First-principles data

FeNi₂SbO₆ (space group R3, no. 146) (at 600 K) was studied in r2SCAN+U, where its 50% thermal conductivity accumulation frequency at 100 nm grain size equals 98 cm⁻¹ and its 90% thermal conductivity accumulation frequency at 100 nm grain size equals 223 cm⁻¹.

RhLi₃H₄ (space group Cmcm, no. 63) (at 300 K) was studied in r2SCAN, where its 50% thermal conductivity accumulation frequency at 100 nm grain size equals 78 cm⁻¹ and its 90% thermal conductivity accumulation frequency at 100 nm grain size equals 264 cm⁻¹.

Sn₂ZnCdSb₄ (space group I4̄, no. 82) (at 600 K) was studied in r2SCAN+rVV10, where its 50% thermal conductivity accumulation frequency at 100 nm grain size equals 37 cm⁻¹ and its 90% thermal conductivity accumulation frequency at 100 nm grain size equals 91 cm⁻¹.

Ti2Pt2InBi (space group I-42d) (at 300 K) was studied in r2SCAN, where its 50% thermal conductivity accumulation frequency at 100 nm grain size equals 54 cm⁻¹ and its 90% thermal conductivity accumulation frequency at 100 nm grain size equals 108 cm⁻¹.

NbSr₂TlO₆ (space group P2₁/c, no. 14) (at 300 K) was studied in r2SCAN, where its 50% thermal conductivity accumulation frequency at 100 nm grain size equals 63 cm⁻¹ and its 90% thermal conductivity accumulation frequency at 100 nm grain size equals 294 cm⁻¹.

EuSr₃Cl₈ (space group I4/mmm, no. 139) (at 300 K) was studied in r2SCAN+rVV10, where its 50% thermal conductivity accumulation frequency at 100 nm grain size equals 72 cm⁻¹ and its 90% thermal conductivity accumulation frequency at 100 nm grain size equals 166 cm⁻¹.

CaMg6ZnO8 (space group P4/mmm) (at 600 K) was studied in r2SCAN, where its 50% thermal conductivity accumulation frequency at 100 nm grain size equals 120 cm⁻¹ and its 90% thermal conductivity accumulation frequency at 100 nm grain size equals 386 cm⁻¹.

Within r2SCAN, Al₄CdO₇ (space group C2/c, no. 15) (at 600 K) is found to have a 50% thermal conductivity accumulation frequency at 100 nm grain size of 100 cm⁻¹ and a 90% thermal conductivity accumulation frequency at 100 nm grain size of 480 cm⁻¹.

Within r2SCAN, PtIn6Ge2O9 (space group Fm-3m) (at 300 K) is found to have a 50% thermal conductivity accumulation frequency at 100 nm grain size of 54 cm⁻¹ and a 90% thermal conductivity accumulation frequency at 100 nm grain size of 183 cm⁻¹.

Nb₂MgS₄ (space group Pnnm, no. 58) (at 600 K) was studied in r2SCAN, where its 50% thermal conductivity accumulation frequency at 100 nm grain size equals 111 cm⁻¹ and its 90% thermal conductivity accumulation frequency at 100 nm grain size equals 173 cm⁻¹.

Ga₂PbO₄ (space group Ama2, no. 40) (at 300 K) was studied in r2SCAN, where its 50% thermal conductivity accumulation frequency at 100 nm grain size equals 64 cm⁻¹ and its 90% thermal conductivity accumulation frequency at 100 nm grain size equals 339 cm⁻¹.

BaMg₃C₄O₁₂ (space group R32, no. 155) (at 300 K) was studied in r2SCAN, where its 50% thermal conductivity accumulation frequency at 100 nm grain size equals 81 cm⁻¹ and its 90% thermal conductivity accumulation frequency at 100 nm grain size equals 228 cm⁻¹.